First-principles data

## Ge$_3$S$_2$BrCl (Cm, #8)
PBEsol results
remark: doubtful
mean electronic relative permittivity: 11.76
long-wavelength refractive index (mean over directions): 3.429

## Y$_6$Bi$_5$Sb (C2/m, #12)
r2SCAN+rVV10 results
volume: 30.9 Å³/atom

## scheelite-type barium molybdate
vdW-DF2 results
theoretical band gap: 3.81 eV
expt.: optical gap = 4.5 eV (scheelite, powder, ball-milled 5 h at 500 rpm, crystallite size 24 nm, UV-Vis absorption)

## NaCd$_2$ (P6/mmm, #191)
PBEsol results
magnetic moment: 0.00 μB/atom

## Ag2HgZnF6 (P21/c)
r2SCAN results
electrons per atom (filled shells, Ag 4d): 10
band centre from the valence band top (filled shells, Ag 4d): -0.61 eV
electrons per atom (filled shells, Hg 5d): 9.9
band centre from the valence band top (filled shells, Hg 5d): -4.87 eV
electrons per atom (filled shells, Zn 3d): 9.9
band centre from the valence band top (filled shells, Zn 3d): -3.94 eV

## La$_6$As$_3$P$_2$O (C2/m, #12)
r2SCAN+rVV10 results
interband ε2 (0.5 eV): 1.0
interband ε2 (0.75 eV): 0.31
interband ε2 (1 eV): 0.46
interband ε2 (1.25 eV): 2.5
interband ε2 (1.5 eV): 5.6
interband ε2 (2 eV): 7.7

## C$_6$H$_8$N$_2$O$_2$ (P-1, #2)
r2SCAN+rVV10 shifted to the HSE06 gap results
onset of direct absorption at 1 per μm: 4.65 eV
theoretical onset above band gap: 0.14 eV
onset of direct absorption at 10 per μm: 4.68 eV
direct absorption at 589 nm: 0.00 per μm
efficiency of an ideal solar cell 0.5 μm thick by direct absorption: 0.0 %

## CsS2IO8 (C2/m)
r2SCAN results
hole mass (along b): 2.9 m_e
hole mass (at 3° from the normal to the ab plane): 25 m_e